Calculated properties

Formula	Space group	System	Theory	Remark	Result
Sr3YRhO6	R-3c	electrons	r2SCAN + SOC	The electrons are so heavy that they may hop rather than move in bands, which the calculation assumes	peak relaxation-time-normalized power factor at 300 K 17 ×10¹⁰ W/(m K² s); peak relaxation-time-normalized power factor at 600 K 21 ×10¹⁰ W/(m K² s); peak relaxation-time-normalized power factor at 900 K 19 ×10¹⁰ W/(m K² s)
BaSn2Bi	Cmcm	-	r2SCAN+rVV10	-	zz component of the Ba electric-field-gradient tensor in its principal axis system -0.56 ×10²¹ V/m²; quadrupole asymmetry parameter for barium 0.34; absolute value of eQV_zz/h at the barium nucleus 3.18 MHz; highest NQR transition frequency for Ba 1.62 MHz; zz component of the Sn electric-field-gradient tensor in its principal axis system 7.31 ×10²¹ V/m²; quadrupole asymmetry parameter for tin 0.56
tricalcium silicate	P6₃mc, no. 186	neutral silicon-site vacancy, 36-atom supercell	PBEsol	-	highest spin moment of any atom 0.673 μ_B
Cd4ZnS5	R3m	In on Cd's site, site 3a at 0 0 0.4, in the growth that favours it most	r2SCAN with HSE06 band edges	-	formation energy in the +1 charge state with the Fermi level at the valence band maximum -1.70 eV; formation energy in the 0 charge state with the Fermi level at the valence band maximum 0.47 eV
C7H5Cl2NO2	P212121	-	r2SCAN+rVV10	-	hull distance 348 meV/atom; cohesive energy (E_coh) 4.85 eV/atom; volumetric mass density 1.74 g/cc
Na₂TlCl₅	I4mm, no. 107	-	LDA	-	reciprocal of the direction-averaged inverse hole effective mass 1.881 m_0
Y₆NiGe₂	P6̄2m, no. 189	-	r2SCAN	-	magnetic moment at the Ni site 0.16 μ_B; magnetic moment at the Ge site -0.07 μ_B
Al₀.₅₇Si₀.₃₃Y₀.₁O₁.₆₇ glass	-	-	r2SCAN+rVV10	a learned potential made the glass	ε∞ 2.70; zero-frequency dielectric constant 7.74